First-principles data

formula & symmetry & experiment & method & most imaginary phonon (negative, or 0 if there is none) by r2SCAN [cm⁻¹] & top of the phonon spectrum by r2SCAN [cm⁻¹] & mean phonon frequency by r2SCAN [cm⁻¹] & ratio of the lowest phonon gap's upper edge to its lower (1 if there is no gap) by r2SCAN & zero-point energy by r2SCAN [meV per atom] & vibrational entropy at 298 K by r2SCAN [J/(mol K)] \\
\hline
VO & P6$_{3}$/mmc & VO (Fm-3m): standard entropy = 39 J/(mol K) (298 K) & harmonic phonons (r2SCAN, with PBE+U's Born charges) & 0 & 624 & 355 & 1.18 & 66.0 & 33.4 \\